First-principles data

Nb3MoS5Se3 (Pm) was studied in PBE+D3(BJ), where its cell volume (Z = 1) equals 230.4 Å³. Within DFT (LDA), Sn6S5Se (P-3m1) is found to have a volume of the conventional unit cell (Z = 1) of 281.6 Å³. ordered ZnS0.5Se0.5 (P3m1) was studied in RPBE, where its cell volume equals 90.97 Å³ and its number of atoms in the cell equals 4. Within AM05, WAs2 (tungsten diarsenide) (P6_3/mmc) is found to have a volume of the conventional unit cell of 112.5 Å³ and a number of formula units Z of 2. Pb4HgSe2Te3 (R3m) was studied in r²SCAN+rVV10, where its unit cell volume (hexagonal axes, Z = 3) equals 922.8 Å³ and its volume per atom equals 30.76 Å³. ScWO4 (Cmmm) was studied in r²SCAN+U, where its conventional cell volume equals 140.4 Å³ and its number of atoms in the cell equals 12. Fe3S4 (iron(II,III) sulfide) (Fd-3m) was studied in DFT-PBEsol (remark: doubtful), where its cell volume V equals 790.2 Å³, its number of formula units Z equals 8 and its volume per atom equals 14.11 Å³. Li8TiO6 (P6_3cm) was studied in DFT (LDA), where its cell volume (Z = 2) equals 268.8 Å³ and its volume per atom equals 8.961 Å³. Within DFT-r2SCAN, Ga4PN3 (P6_3mc) is found to have a conventional cell volume (Z = 2) of 213.0 Å³. Within rev-vdW-DF2, GeSn3Zn2O6 (P4mm) is found to have a conventional cell volume of 203.9 Å³ and a number of atoms in the cell of 12. Within DFT-PBE, Cu2MgTe2 (P-3m1) is found to have a unit cell volume of 111.4 Å³ and a number of atoms in the cell of 5. PtAl3 (Cmcm) was studied in r²SCAN+rVV10, where its cell volume equals 237.3 Å³ and its number of atoms in the cell equals 16. LiO2 (lithium superoxide) (R-3m) was studied in r²SCAN+rVV10, where its volume of the unit cell (hexagonal axes, 9 atoms) equals 79.47 Å³ and its volume per atom equals 8.830 Å³. Li2ZnTiO4 (Pmn2_1) was studied in r²SCAN+U, where its cell volume (16 atoms) equals 177.0 Å³. Within HSE06+D3, BeO (R3m) is found to have a cell volume V (hexagonal axes, 30 atoms) of 199.5 Å³. TiRh2Ge (I4/mmm) was studied in OFR2, where its cell volume equals 111.6 Å³ and its number of formula units Z equals 2. Within DFT-r2SCAN, ordered Ta5Mo0.5W0.5 (P-1) is found to have a unit cell volume (12 atoms) of 211.4 Å³ and a volume per atom of 17.62 Å³. filled skutterudite CeFe4P12 (Im-3) was studied in revPBE, where its unit cell volume equals 478.4 Å³, its number of atoms in the cell equals 34 and its volume per atom equals 14.07 Å³. CsLiPtSe3 (P6_3/mmc) was studied in vdW-DF-cx, where its conventional cell volume (12 atoms) equals 325.7 Å³ and its volume per atom equals 27.14 Å³. Within DFT (LDA), NbMoB4 (Pmmm) is found to have a volume of the unit cell of 52.71 Å³ and a number of formula units Z of 1. Within DFT-HSE06, La3Ni2N3P2 (I4/mmm) is found to have a unit cell volume (20 atoms) of 306.0 Å³. Li2SrV2O7 (Cmcm) was studied in PBE+U, where its volume of the conventional unit cell equals 513.1 Å³ and its number of formula units Z equals 4. Within DFT (LDA), La2GaSi2 (Immm) is found to have a unit cell volume of 224.9 Å³, a number of atoms in the cell of 10 and a volume per atom of 22.49 Å³. Ga3N2P (Cmc2_1) was studied in DFT-r2SCAN, where its volume of the conventional unit cell equals 333.7 Å³ and its number of atoms in the cell equals 24.